Calculated properties

DFT (r2SCAN) predicts that LaYO3 (P3m1) has a cell volume V (5 atoms) of 74.94 Å³.

SevenNet-0 (machine-learned potential) gives Ag1 Mg1 O2 (Cmmm, #65) a cell volume V of 199.7 Å³, a number of formula units Z of 4 and a volume per atom of 12.48 Å³.

DFT (r2SCAN) predicts that Hf6ZnAl (P4/mmm) has a cell volume V (8 atoms) of 159.4 Å³ and a volume per atom of 19.93 Å³.

r²SCAN+U gives Fe1 O5 Sr4 (Pmmm, #47) a cell volume V (20 atoms) of 319.6 Å³.

DFT-PBE gives Ge2 Mn1 Pd3 (Pnma, #62) a cell volume V of 366.0 Å³ and a number of formula units Z of 4.

DFT (r2SCAN) predicts that Cu1 S1 Te1 Y1 (Cm, #8) has a cell volume V of 384.8 Å³ and a number of formula units Z of 4.

r²SCAN+rVV10 predicts that Mg2 S3 Zn1 (Cc, #9) has a cell volume V (Z = 4) of 514.3 Å³ and a volume per atom of 21.43 Å³.

DFT (r2SCAN) gives Zr2ZnAl3 (R-3m) a cell volume V (hexagonal axes) of 311.0 Å³ and a number of formula units Z of 3.

hybrid DFT (HSE06) gives Ag1 Ga1 S1 Te1 (I212121, #24) a cell volume V (Z = 4) of 415.9 Å³ and a volume per atom of 26.00 Å³.

SOGGA11 gives PtPd8 (I4/mmm) a cell volume V of 274.2 Å³, a number of atoms in the cell of 18 and a volume per atom of 15.24 Å³.

MACE-MPA-0 (machine-learned potential) gives Nb1 P2 Ta1 (Pmm2, #25) a cell volume V of 124.0 Å³ and a number of formula units Z of 2.

hybrid DFT (HSE06) gives B6 O13 Zn4 (I-43m, #217) a cell volume V of 416.3 Å³ and a number of atoms in the cell of 46.

r²SCAN+rVV10 gives Ag2CdGeSe4 (Pc) a cell volume V (16 atoms) of 415.4 Å³ and a volume per atom of 25.96 Å³.

DFT-PBE gives rock-salt LiBr (Fm-3m, #225) a cell volume V of 167.3 Å³ and a number of formula units Z of 4.

B3LYP predicts that CdCl2-type CoCl2 (remark: it relaxed far from the starting structure) has a cell volume V (hexagonal axes, 9 atoms) of 283.9 Å³.

DFT (LDA) predicts that BiGaAlAs3 (C2221) has a cell volume V (Z = 4) of 624.3 Å³.

HSE12s+SOC predicts that Li1 Ni2 Si1 (Fm-3m, #225) has a cell volume V (16 atoms) of 163.5 Å³.

DFT (LDA) predicts that Ce1 O2 (P42/mnm, #136) has a cell volume V (Z = 2) of 90.87 Å³ and a volume per atom of 15.15 Å³.

DFT-PBE predicts that La5 Sn3 (I4/mcm, #140) has a cell volume V (Z = 4) of 1046 Å³.

Stillinger-Weber (force field) predicts that Cd5 Se2 Te4 Zn1 (P3m1, #156) has a cell volume V of 370.3 Å³ and a number of formula units Z of 1.

PET-OMat-S (machine-learned potential) gives Pt2 Si2 Zr1 (P4/nmm, #129) a cell volume V of 163.5 Å³ and a number of formula units Z of 2.

DFT (r2SCAN) predicts that Mn3 Mo1 Ni12 (P4/mmm, #123) has a cell volume V of 180.8 Å³ and a number of formula units Z of 1.

hybrid DFT (HSE06) gives Al1 N4 Sc2 Y1 (Cmm2, #35) a cell volume V (48 atoms) of 559.2 Å³ and a volume per atom of 11.65 Å³.

DFT (r2SCAN) predicts that ZrMnAl (Imma) has a cell volume V (Z = 4) of 208.7 Å³.

PET-OMAD-S (machine-learned potential) gives Ge2 V1 (I4/mmm, #139) a cell volume V of 85.68 Å³ and a number of atoms in the cell of 6.

DFT (r2SCAN) predicts that Au6 Ta8 W7 (I4/mmm, #139) has a cell volume V of 709.4 Å³, a number of atoms in the cell of 42 and a volume per atom of 16.89 Å³.

r²SCAN+D4 predicts that Ga1 Li1 S4 Zn2 (I-42m, #121) has a cell volume V of 311.0 Å³ and a number of formula units Z of 2.

PET-MAD-S 1.6 (machine-learned potential) gives Al2 Ba1 Se2 Te2 (Cccm, #66) a cell volume V (28 atoms) of 921.3 Å³ and a volume per atom of 32.90 Å³.

DFT-PBEsol predicts that PbSi5 (P3m1) has a cell volume V of 136.3 Å³ and a number of formula units Z of 1.

PBE0 predicts that orthorhombic SmAlO3 has a cell volume V (20 atoms) of 208.4 Å³ and a volume per atom of 10.42 Å³.

DFT (r2SCAN) predicts that Ruddlesden–Popper K2La2Ti3O10 has a cell volume V (Z = 2) of 447.4 Å³.

DFT (r2SCAN) gives Mg1 O3 Si1 (C2221, #20) a cell volume V (Z = 4) of 258.8 Å³.